{"compound": "ZrCrAu₈", "space_group": "P4/m", "method": "PBEsol", "unit cell volume (Z = 1) [Å³]": 169.8, "volume per atom [Å³]": 16.98}
{"compound": "PtTi5O12", "space_group": "P21212", "method": "r²SCAN", "unit cell volume [Å³]": 371.9, "number of atoms in the cell": 36}
{"compound": "K₄OF₂", "space_group": "Pbam", "method": "r²SCAN", "unit cell volume (Z = 2) [Å³]": 289.1, "volume per atom [Å³]": 20.65}
{"compound": "SrZnAsF", "space_group": "P4/nmm", "method": "r²SCAN", "unit cell volume (Z = 2) [Å³]": 153.1}
{"compound": "CdV₂O₆", "space_group": "Amm2", "method": "r²SCAN", "unit cell volume [Å³]": 307.6, "number of atoms in the cell": 18, "volume per atom [Å³]": 17.09}
{"compound": "In₂TeSe", "space_group": "R3m", "method": "PBE+D3", "unit cell volume (hexagonal axes) [Å³]": 400.6, "number of atoms in the cell": 12}
{"compound": "Bi(IO₃)₃", "space_group": "P2₁/c", "method": "r²SCAN", "unit cell volume [Å³]": 815.4, "number of formula units Z": 4}
{"compound": "CdSiCSe", "space_group": "P3m1", "method": "MACE-MPA-0 (machine-learned potential)", "unit cell volume [Å³]": 79.52, "number of formula units Z": 1}
{"compound": "NbS₂", "space_group": "P3̄m1", "method": "r²SCAN+rVV10", "unit cell volume [Å³]": 58.27, "number of atoms in the cell": 3}
{"compound": "Cr₃W₃B₈", "space_group": "P1̄", "method": "PBEsol", "unit cell volume (Z = 1) [Å³]": 123.1}
{"compound": "tetragonal SrSnO₃", "space_group": "I4/mcm", "method": "rigid-ion Morse (force field)", "unit cell volume (20 atoms) [Å³]": 267.6, "volume per atom [Å³]": 13.38}
{"compound": "C₆H₂₁AlN₃P", "space_group": "Cc", "method": "rVV10", "unit cell volume (128 atoms) [Å³]": 1151}